First-principles data

With r²SCAN, we obtain for Zr2FeCoIr4B2 (space group P4/mbm) a cell volume per atom of 13.1 Å³/atom.